Calculated properties

crystal & space group & method & spectral reflectance R(λ) at 450 nm [%] & spectral reflectance R(λ) at 550 nm [%] & spectral reflectance R(λ) at 633 nm [%] & spectral reflectance R(λ) at 650 nm [%] \\
\hline
RhRuCaP$_2$ & I$\bar{4}$m2, No. 119 & r²SCAN & 42 & 51 & 49 & 50 \\
Sr2Au3Al4Ge & P-4m2 & r²SCAN & 54 & 55 & 60 & 61 \\
Mg6CuAg & I4/mmm & r²SCAN & 87 & 85 & 83 & 82 \\
Mg6Ga2N & Fm-3m & r²SCAN & 59 & 55 & 48 & 50 \\
Cu$_4$La$_3$P$_4$F$_2$ & I4/mmm, No. 139 & r²SCAN & 40 & 47 & 44 & 43 \\
RhMg$_{11}$La & C2/m, No. 12 & r²SCAN & 62 & 68 & 71 & 71 \\
La2Pt4InSi3 & P-4m2 & r²SCAN & 44 & 41 & 50 & 53 \\
Zn$_2$AuPd$_9$ & P4/mmm, No. 123 & r²SCAN & 61 & 63 & 66 & 67 \\
Ba7Bi2AsO2 & I4/mmm & r²SCAN+rVV10 & 33 & 33 & 29 & 28 \\
Zr$_3$YN$_4$ & Cmmm, No. 65 & r²SCAN & 16 & 89 & 93 & 93 \\
Sc3Pt2Zn3 & P-62m & r²SCAN & 52 & 59 & 55 & 57 \\
Bi$_2$Pt$_3$S$_2$ & C2/m, No. 12 & r²SCAN & 44 & 49 & 51 & 51 \\
ZnRhSr & P4/nmm, No. 129 & r²SCAN & 49 & 48 & 40 & 40 \\
InAgIrLa$_2$ & P2$_1$/m, No. 11 & r²SCAN & 47 & 51 & 50 & 50 \\
Ag$_{10}$CaBa & Pmmm, No. 47 & r²SCAN & 69 & 77 & 79 & 80 \\
CoPt & Cmcm & r²SCAN & 66 & 64 & 68 & 67 \\